DFT results

r²SCAN gives NiRh2Ir in Pmmm, #47 a magnon bandwidth of 158 meV and a slowest magnon speed of 16 km/s.